Cu4In4TeSe3S4 (space group #1) by DFT-HSE06 -> unit cell volume 381.2 Å³, number of atoms in the cell 16
Sb4As3 (space group R-3m) by r2SCAN+rVV10 -> unit cell volume (hexagonal axes) 1120 Å³, number of atoms in the cell 42
Na5Te3 (space group #69) by r2SCAN+rVV10 -> unit cell volume 2109 Å³, number of atoms in the cell 64
MgCd5S6 (space group #21) by BEEF-vdW -> unit cell volume 623.9 Å³, number of formula units Z 2
Ca2Ru3O8 (space group #160) by DFT-r2SCAN -> unit cell volume (hexagonal axes, 39 atoms) 490.6 Å³
Fe4RhP (space group #164) by DFT-r2SCAN -> unit cell volume (Z = 1) 71.34 Å³
Cu6Se3S (space group #146) by vdW-DF3-opt2 -> unit cell volume (hexagonal axes) 484.1 Å³, number of atoms in the cell 30
La12Ni6Ag (space group #204) by DFT-r2SCAN -> unit cell volume (Z = 2) 1045 Å³
AuAg2In (space group #164) by PET-OMAD-S (machine-learned potential) -> unit cell volume 72.53 Å³, number of formula units Z 1
BaTiSi3O9 (space group #188) by vdW-DF2 -> unit cell volume (28 atoms) 395.9 Å³, volume per atom 14.14 Å³
Co4P4TeSe3 (space group Pc) by HSEsol -> unit cell volume 352.2 Å³, number of formula units Z 2
CdHg2In3Sb3S3 (space group #8) by r2SCAN+rVV10 -> unit cell volume 727.0 Å³, number of atoms in the cell 24
Rb2CrCl2Br2 (space group #139) by DFT-PBEsol -> unit cell volume 409.5 Å³, number of atoms in the cell 14
PtSnO4(CO2) (space group #31) by r2SCAN+rVV10 -> unit cell volume (72 atoms) 854.6 Å³, volume per atom 11.87 Å³
AgAu2CoIn2 (space group #156) by DFT-PBEsol -> unit cell volume 101.6 Å³, number of atoms in the cell 6
Zr4CoCu (space group #124) by DFT-r2SCAN -> unit cell volume 224.5 Å³, number of atoms in the cell 12, volume per atom 18.71 Å³
Rb2NaAlF6 (space group #164) by DFT-HSE06 -> unit cell volume (10 atoms) 181.0 Å³
MnFeRhSi (space group F-43m) by DFT-r2SCAN -> unit cell volume (16 atoms) 195.2 Å³, volume per atom 12.20 Å³
HfSnSe4 (space group #26) by r2SCAN+rVV10 -> unit cell volume 313.8 Å³, number of formula units Z 2
NdPd3H4 (space group #35) by r2SCAN+rVV10 -> unit cell volume (64 atoms) 689.9 Å³
ZrMoGaC (space group #156) by DFT-PBEsol -> unit cell volume (Z = 4) 232.9 Å³, volume per atom 14.56 Å³
HfNbCAs (space group #187) by DFT-r2SCAN -> unit cell volume 119.8 Å³, number of formula units Z 2
SrReTeO6 (space group #149) by DFT-PBEsol -> unit cell volume (Z = 1) 132.2 Å³
Pb3SiO (space group #221) by DFT (LDA) -> unit cell volume 114.9 Å³, number of formula units Z 1